We ran PET-OMAD-S (machine-learned potential) on cubic ZrCu2Zn (Fm-3m) and found that its unit cell volume (Z = 4) is 229.5 Å³.

When Sr2AlSn (P21/m) is calculated with r2SCAN, the unit cell volume (8 atoms) is 273.2 Å³ and the volume per atom is 34.15 Å³.

We ran PET-MAD-S 1.6 (machine-learned potential) on HgZn2SSe2 (Cm) and found that its unit cell volume (Z = 2) is 283.7 Å³.

We ran LDA on monoclinic Tl2SnTe3 (C2/m) and found that its unit cell volume (24 atoms) is 796.3 Å³ and its volume per atom is 33.18 Å³.

When CaGe2S3 (I4/mmm) is calculated with LDA, the unit cell volume is 237.0 Å³, the number of atoms in the cell is 12 and the volume per atom is 19.75 Å³.

We ran PBEsol on monoclinic Mg2TaN3 (C2/m) and found that its unit cell volume (24 atoms) is 248.1 Å³.

We ran r²SCAN+rVV10+SOC on rhombohedral GeSb2Te4 (GST-124) (R3m) and found that its unit cell volume (hexagonal axes) is 662.7 Å³ and its number of atoms in the cell is 21.

When orthorhombic yttrium indate is calculated with r2SCAN, the unit cell volume (20 atoms) is 258.6 Å³.

We ran PBE on anti-NiAs-type niobium(III) nitride and found that its unit cell volume (4 atoms) is 42.87 Å³.

When hexagonal LuAgO2 (P6_3/mmc) is calculated with r2SCAN, the unit cell volume (Z = 2) is 125.6 Å³.

When cubic Zr4ON3 (Pm-3m) is calculated with r2SCAN, the unit cell volume is 96.24 Å³ and the number of atoms in the cell is 8.

When tetragonal Cd3Sn2MgO6 (P4mm) is calculated with LDA+U, the unit cell volume is 182.3 Å³ and the number of atoms in the cell is 12.

We ran r2SCAN on tetragonal Mn2Ni2Al (I4/mmm) and found that its unit cell volume (Z = 2) is 123.8 Å³.

We ran PBEsol on La2Lu2N3F3 (Pm) and found that its unit cell volume is 154.1 Å³ and its number of formula units Z is 1.

When NiPtCu6 (P4/mmm) is calculated with r2SCAN, the unit cell volume (Z = 1) is 95.09 Å³.

When Na2LiYBi2 (P-4m2) is calculated with r²SCAN+rVV10, the unit cell volume (6 atoms) is 189.1 Å³.

When SrCu2Se4 (I41/a) is calculated with SCAN+rVV10, the unit cell volume (28 atoms) is 672.8 Å³.

When rhombohedral Ti4C3 (R-3m) is calculated with r2SCAN, the unit cell volume (hexagonal axes, Z = 3) is 242.1 Å³.

We ran PBEsol on WS3 (Pm-3m) and found that its unit cell volume is 99.72 Å³, its number of atoms in the cell is 4 and its volume per atom is 24.93 Å³.

We ran r2SCAN on tetragonal ZnBeTe2 (I-42d) and found that its unit cell volume (Z = 4) is 407.8 Å³.

When ScVB4 (Cmmm) is calculated with PBE, the unit cell volume (24 atoms) is 221.0 Å³ and the volume per atom is 9.210 Å³.

When C-type lutetium sesquioxide is calculated with optB88-vdW, the unit cell volume (Z = 16) is 1131 Å³.

We ran r2SCAN on rhombohedral Be15AlSb5O28 (R3m) and found that its unit cell volume (hexagonal axes) is 1380 Å³ and its number of formula units Z is 3.

When rhombohedral RuNiAl4 (R-3m) is calculated with PBEsol, the unit cell volume (hexagonal axes) is 283.7 Å³ and the number of atoms in the cell is 18.

When ThMoCN2 (Cc) is calculated with r2SCAN, the unit cell volume is 270.6 Å³ and the number of formula units Z is 4.

When tetragonal PbTe3 (P4/nmm) is calculated with MACE-MPA-0 (machine-learned potential), the unit cell volume (8 atoms) is 271.7 Å³ and the volume per atom is 33.96 Å³.

We ran r2SCAN on orthorhombic Mg2CdSeS2 (Cmc2_1) and found that its unit cell volume (Z = 4) is 591.1 Å³.

We ran PBEsol on tetragonal Al2GeS (I-42d) and found that its unit cell volume (Z = 4) is 350.9 Å³ and its volume per atom is 21.93 Å³.

We ran r2SCAN on cubic MoF3 (molybdenum(III) fluoride) (Im-3) and found that its unit cell volume is 874.6 Å³ and its number of atoms in the cell is 48.

We ran r2SCAN on cubic NbV4W (F-43m) and found that its unit cell volume (24 atoms) is 349.4 Å³.

We ran OFR2 on orthorhombic Hf3CN2 (Immm) and found that its unit cell volume (12 atoms) is 140.5 Å³ and its volume per atom is 11.71 Å³.

We ran PBE on Ni2SiO4 (Fd-3m) and found that its unit cell volume is 535.9 Å³ and its number of formula units Z is 8.